Simulation summary

Calculations on amorphous S-Ge-Te-Ga-As (29 at.% Ge, 24.1 at.% Te, 8 at.% Ga and 7 at.% As, balance S) with a learned potential yield a mass density of 4.267 g/cm^3, a number density (ρN) of 35.279 atoms/nm³ and a mean number of nearest neighbours per atom of 2.877.

With r2SCAN with spin-orbit coupling, we obtain for delta-Y₂S₃ [P2₁/m] (using the r²SCAN-relaxed structure) a computed bandgap of 1.87 eV. As measured, it has a band gap of 2.58 eV (monoclinic).

With revTPSS, we obtain for Y₃InAlN₅ [R3m] a V/N of 13.0 Å3/atom.

With HSE06, we obtain for Tm₃Au₃Sb₄ [I4̄3d] a ΔEf of -0.88 eV atom⁻¹.

Calculations on FeTaF₆ [Fm3̄m] with WC yield a magnetic moment of 0.38 μ_B/atom.

Calculations on Fdd2 Ag2O3(010) on Pm-3m LaAlO3(100) with r2SCAN+rVV10 with HSE06 band edges yield a band offset VBM(Ag₂O₃) − VBM(LaAlO₃) of -0.33 eV and a band offset CBM(Ag₂O₃) − CBM(LaAlO₃) of -3.50 eV.

Calculations on SrTiSi₂O₇ [Cmcm] with HSE06 yield a computed bandgap of 5.75 eV.

Calculations on MgAuZn₂ [I4/mmm] with SCAN yield a V/N of 15.1 Å3/atom.

Calculations on cubic Mn₃B₇O₁₃Cl boracite with r2SCAN+U yield a Mn 3d PDOS per atom integrated over occupied states of 5.1, an occupied Mn 3d band center relative to the valence band maximum of -2.58 eV, a B 2p PDOS per atom integrated over occupied states of 1.1, an occupied B 2p band center relative to the valence band maximum of -6.92 eV, an O 2p PDOS per atom integrated over occupied states of 5.0 and an occupied O 2p band center relative to the valence band maximum of -4.70 eV.

With r2SCAN+rVV10, we obtain for As2TeSe6 [C2/m] (at 300 K) a median speed of the phonons responsible for heat conduction along the hardest heat-flow direction of 1.1 km s⁻¹ and a τ_median of heat carriers along the axis of smallest κ of 29 ps.

With r2SCAN+rVV10, we obtain for NaAgRuBr₆ [P3̄1c] a Br quadrupolar coupling magnitude of 288 MHz and a highest Br NQR frequency of 148 MHz.

With r²SCAN, we obtain for AlTaO₄ [I4₁/a] (temp. 300 K) a cubic-to-harmonic force ratio in percent at classical thermal displacements of 11, a % of heat-carrying phonon scattering from 4ph processes of 3 and a coherences' conductivity κC as a percentage of total lattice thermal conductivity of 6.